Calculated properties

Ca2MoO4 (Fd-3m) / DFT (r2SCAN) / magnetic moment per atom: 0.00 μ_B/atom
copper(II) niobate (CuNb2O6) (P-1), (100) surface plane, 7.3 Å film / hybrid DFT (HSE06) (remark: not the ground state) / magnetic moment per atom: 0.11 μ_B/atom
Ba2Ti3VAs4O2 (Cmmm) / DFT (r2SCAN) / magnetic moment per atom: 0.00 μ_B/atom
Ca2FeO3Cl (P4/nmm), +2% biaxial strain in the (001) plane / DFT (LDA) / magnetic moment per atom: 0.66 μ_B/atom
Sr3CoON2 (P4/mmm) / DFT (r2SCAN) / magnetic moment per atom: 0.00 μ_B/atom
Eu3(SeO3)2Cl2 (C2) / DFT (r2SCAN) / magnetic moment per atom: 1.62 μ_B/atom
Sc5CoPt4 (P4/mmm) / DFT (r2SCAN) / magnetic moment per atom: 0.00 μ_B/atom
CaCu2S2 (P-3m1) / DFT (r2SCAN) / magnetic moment per atom: 0.00 μ_B/atom
NaBaYWO6 (F-43m) / DFT (r2SCAN) / magnetic moment per atom: 0.00 μ_B/atom
MoCo (R-3m) / DFT (r2SCAN) / magnetic moment per atom: 0.57 μ_B/atom
Ir32PdIn15B32 (C2/m) / DFT (r2SCAN) / magnetic moment per atom: 0.00 μ_B/atom
ZrTiN (C2/m) / DFT (r2SCAN) / magnetic moment per atom: 0.09 μ_B/atom
Ac4AsSe3 (Pm-3m) / DFT (r2SCAN) / magnetic moment per atom: 0.00 μ_B/atom
FePd6Sb (P4/mmm) / DFT (r2SCAN) / magnetic moment per atom: 0.00 μ_B/atom
BaEuAg2Se2F2 (P4mm) / DFT (r2SCAN) / magnetic moment per atom: 0.88 μ_B/atom
L21 NbCo2Al, +0.8% biaxial strain in the (001) plane / DFT (r2SCAN) / magnetic moment per atom: 0.50 μ_B/atom [experimental value: unstrained NbCo2Al (L2_1, Fm-3m): saturation moment per atom 0.338 μB]
Na2TlCeI6 (R3) / r2SCAN+U / magnetic moment per atom: 0.10 μ_B/atom
manganese disulphide (MnS2) (R-3m), +2.4% biaxial strain in the (0001) plane / rVV10 / magnetic moment per atom: 0.99 μ_B/atom
MgMnTe2 (P-4m2) / DFT (r2SCAN) / magnetic moment per atom: 0.00 μ_B/atom
MnRh2Al3 (P4/mmm) / DFT (LDA) / magnetic moment per atom: 0.34 μ_B/atom
SrAgCuSiSe4 (I-4) / HSE06+D3 / magnetic moment per atom: 0.00 μ_B/atom
ZrFePt2 (C2/m) / hybrid DFT (HSE06) / magnetic moment per atom: 0.62 μ_B/atom
Fe2Co (P-3m1) / hybrid DFT (HSE06) / magnetic moment per atom: 2.50 μ_B/atom
CsVSe2 (C2/c) / PBEsol+SOC / magnetic moment per atom: 0.16 μ_B/atom